Simulation summary

r2SCAN+rVV10 gives I-phase MoCu2S4 (remark: without LO-TO splitting) a top optical phonon of 456 cm-1.
HSE06 predicts that the N_O-N_O complex in zircon (ZrSiO4) (remark: N_O–N_O(+4) may not be converged; the host may rearrange around N_O–N_O(+4)) has a net spin moment (charge +4) of 0 μB.
HSE06 predicts that InBiS2 (C2/c) has a calculated band gap with spin-orbit coupling of 0.00 eV.
PET-OMat-S (machine-learned potential) gives AuNiIr3 (P2/c) (2/2 superlattice) an energy of formation of 0.17 eV/atom.
HSE06 + SOC gives Zn2Ge2As3P (C2) a undoped Seebeck coefficient (900 K) of -315 μV/K.
r2SCAN predicts that Ta5Nb4Rh2 (C2/m) has a mean Bader basin volume (Ta) of 17.1 Å³, a mean Bader basin volume (Nb) of 16.1 Å³ and a mean Bader basin volume (Rh) of 19.7 Å³.
PBE predicts that Mn21B6As2 (Fm-3m) has a largest spin moment on one atom of 2.400 μB.
r2SCAN+rVV10 predicts that AgK2Cl4 (P4/mmm) has a mean Bader basin volume (K) of 20.5 Å³, a mean Bader basin volume (Ag) of 21.4 Å³ and a mean Bader basin volume (Cl) of 32.1 Å³.
r2SCAN+rVV10 predicts that C16H6O10Ti2 (I4122) (for T = 300 K) has a median speed (heat carriers) of 2.3 km/s.
r2SCAN gives Tm2YbS4 (Pnma) a net spin moment without the 4f moments of Tm (with spin-orbit coupling) of 0.02 μB per formula unit.
WC predicts that BC8 Si (external pressure of 6 GPa) has a lowest optical phonon at the zone centre (negative if imaginary) of 130.4 cm⁻¹.
r2SCAN+D3 gives As16Sb10Te48.8Se25.2 glass (at.%) (remark: a learned potential made the glass) a formation energy of 0.030 eV/atom.
HSE06 gives the CoRb2F4 (100) surface (I4/mmm) (CoRb2F4 termination above CoRb2F4, from the bulk band edges) a surface electron affinity of 0.32 eV.
r2SCAN gives CuIr2Ni (P4mm) a mean Bader basin volume (Ni) of 10.6 Å³, a mean Bader basin volume (Ir) of 14.8 Å³ and a mean Bader basin volume (Cu) of 10.7 Å³.
PBEsol gives ScPdP (F-43m) (remark: without LO-TO splitting) a top optical phonon of 266 cm-1.
r2SCAN gives Sn5In (P-1) an elastic constant (C11) of 81.4 GPa, an elastic constant (C12) of 35.8 GPa, an elastic constant (C13) of 39.2 GPa, an elastic constant (C22) of 86.6 GPa, an elastic constant (C23) of 31.8 GPa and an elastic constant (C33) of 81.2 GPa.
r2SCAN with HSE06 band edges predicts that Er_Ba in HfBaSi3O9 (P-6c2) (remark: 4f levels left out) has a transition level above valence band (+1/0) of 5.27 eV, a transition level below conduction band (+1/0) of 1.20 eV, a transition level above valence band (0/-1) of 6.47 eV and a transition level below conduction band (0/-1) of 0.01 eV.
HSE06+D3 gives SnLa2Br2 (R-3m) (biaxially strained by +1% in the (0001) plane) a calculated smallest direct gap of 0.924 eV, an energy relative to the unstrained cell of 1.439 meV/atom and a mean in-plane stress, positive in tension of 0.666 GPa.
r2SCAN predicts that NaMgInS3O12 (R3c) has an energy above hull of 0.0 meV/atom, a cohesive energy of 4.53 eV/atom and a density of 3.08 g/cm³.
HSE06 + SOC gives holes in HgZnS2 (Cm) a Seebeck coefficient at 300 K (doping 1e+18 per cm³) of 475 μV/K, a Seebeck coefficient at 300 K (doping 1e+19 per cm³) of 282 μV/K, a Seebeck coefficient at 300 K (doping 1e+20 per cm³) of 128 μV/K and a Seebeck coefficient at 300 K (doping 1e+21 per cm³) of 58 μV/K.
r2SCAN predicts that LiNbO3-type OsLiO3 (for T = 600 K) has a frequency below which heat is carried in 100 nm grains (50%) of 93 cm-1 and a frequency below which heat is carried in 100 nm grains (90%) of 343 cm-1.
r2SCAN+rVV10 shifted to the HSE06 gap gives Y6RuBr10 (P-1) a refractive index at long wavelengths of 2.62, an electronic permittivity of 6.87, a refractive index at 589 nm of 2.60, a birefringence at long wavelengths of 0.301, a birefringence at 589 nm of 0.214 and an onset of direct absorption at 1 per μm of 0.70 eV.
HSE06 predicts that C15H16F3NO4 (P-1) has a calculated band gap of 3.43 eV.
SG4 predicts that La2SbTe (R-3m) has a lowest optical phonon at the zone centre (negative if imaginary) of 100.9 cm⁻¹.